DFT results

Task: estimate the r2SCAN result for Zr3NiCuAuAl3 (P-6).
Answer: elastic modulus c11 226 GPa, elastic modulus c12 87.5 GPa, elastic modulus c13 113 GPa, elastic modulus c33 195 GPa and elastic modulus c44 108 GPa